{"compound": "Li2Te", "space_group": "Pn-3m", "method": "r²SCAN", "total spin moment [μB/formula unit]": 0.00}
{"compound": "D019 MoCo3", "space_group": "P63/mmc", "method": "HISS", "remark": "other calculations of this phase find no net moment", "total spin moment [μB/formula unit]": 5.87}
{"compound": "Hf3Co2Cu2Bi4", "space_group": "P-4m2", "method": "r²SCAN", "total spin moment [μB/formula unit]": 0.00}
{"compound": "BiSb2As", "space_group": "P4mm", "method": "r2SCAN+rVV10", "total spin moment [μB/formula unit]": 0.00}
{"compound": "tetragonal Ti3B", "space_group": "I4/mmm", "method": "r²SCAN", "total spin moment [μB/formula unit]": 0.4}
{"compound": "tetragonal LiMnAu4Zn2", "space_group": "P4/mmm", "method": "PBEsol", "remark": "not the ground state", "total spin moment [μB/formula unit]": 3.93}
{"compound": "AgCo4", "space_group": "I4/m", "method": "LDA", "remark": "another spin order may be lower", "total spin moment [μB/formula unit]": 6.42}
{"compound": "CaRu2ZrO6", "space_group": "R32", "method": "PBEsol", "remark": "another spin order may be lower", "total spin moment [μB/formula unit]": 1.89}
{"compound": "monoclinic Sr2Ca2Ni3C5", "space_group": "C2/m", "method": "r²SCAN", "total spin moment [μB/formula unit]": 0.00}
{"compound": "AcMg3P3", "space_group": "P63/mmc", "method": "r²SCAN", "total spin moment [μB/formula unit]": 0.00}
{"compound": "trigonal RbMgCrCl6", "space_group": "P312", "method": "SCAN", "total spin moment [μB/formula unit]": 3.00}
{"compound": "tetragonal BaCaRu2O6", "space_group": "I-42m", "method": "PBEsol", "remark": "another spin order may be lower", "total spin moment [μB/formula unit]": 3.45}
{"compound": "monoclinic TlSr2I5", "space_group": "Cc", "method": "PBE", "total spin moment [μB/formula unit]": 0.00}
{"compound": "rhombohedral LaInSn3Se5", "space_group": "R3m", "method": "r²SCAN", "total spin moment [μB/formula unit]": 0.00}
{"compound": "monoclinic Cs2Ca2TeO6", "space_group": "C2/m", "method": "r²SCAN", "total spin moment [μB/formula unit]": 0.00}
{"compound": "K2NiF4-type Sr2MnO4", "method": "WC", "total spin moment [μB/formula unit]": 0.00}